Calculated properties

- TiSnO4 [I41md]: DFT (r2SCAN) modulus of rigidity 103 GPa, elastic modulus (E) 268 GPa